Simulation summary

PBEsol predicts that scandium dioxide (ScO2) in P-1 has a unit cell volume of 97.05 Å³ and a number of formula units Z of 3.
HSE06 predicts that CdZn4Te5 in I-4 has a unit cell volume (20 atoms) of 603.4 Å³.
r2SCAN0+SOC gives RbK3Zn2Se4 in Cm a conventional cell volume (20 atoms) of 600.6 Å³.
r2SCAN+U gives K2MgV2O7 in P-421m a cell volume V (Z = 2) of 399.4 Å³.
HSE06 gives ordered Sn0.3Ge0.7 in R3m a unit cell volume (hexagonal axes) of 795.9 Å³ and a number of atoms in the cell of 30.
SevenNet-l3i5 (machine-learned potential) predicts that LiAu2F6 in P321 has a volume of the unit cell (Z = 1) of 133.6 Å³.
SevenNet-0 (machine-learned potential) predicts that Ca2Ga2O5 in Ima2 has a conventional cell volume of 451.3 Å³ and a number of formula units Z of 4.
LDA gives YGa4AlN6 in P3m1 a unit cell volume (12 atoms) of 143.6 Å³.